We ran DFT (r2SCAN) on BaMn<sub>2</sub>CmO<sub>6</sub> (No. 123) and found that its density is 8.39 g/cm³, its energy above competing phases is 29 meV/atom, its cohesive energy is 5.65 eV/atom and its states at Fermi level is 0.10 per eV per atom.